DFT results

formula; symmetry; theory; result
Si0.34375Ge0.65625/Si0.9375Sn0.0625 heterostructure, strained to Si0.9375Sn0.0625 (110); -; HSE06 with spin–orbit coupling; "CBO (Si0.9375Sn0.0625 − Si0.34375Ge0.65625) -0.244 eV; VBO (Si0.34375Ge0.65625 − Si0.9375Sn0.0625) 0.438 eV; calculated band gap of Si0.34375Ge0.65625 0.770 eV; calculated band gap of Si0.9375Sn0.0625 0.964 eV"
tetragonal Na2MnGe2Se6; I4/mcm; r2SCAN+rVV10; maximum integrated spin magnetization within an atomic sphere 4.29 μ_B
orthorhombic MgHg2S3; Cmc2_1; r2SCAN+rVV10 shifted to the HSE06 gap; "zero-frequency electronic refractive index 2.45; ε_∞ 6.02; RI at 589 nm 2.72; long-wavelength refractive-index anisotropy 0.010; Δn(589 nm) 0.067; threshold energy for direct absorption of 1 per micrometer 1.78 eV"
hexagonal Sr(SH)I; P6_3mc; r2SCAN+rVV10; "E_hull 0.0 meV atom⁻¹; cohesive energy 3.63 eV/atom; density ρ 3.51 g/cm³; formation enthalpy with spin-orbit coupling -1.416 eV/atom"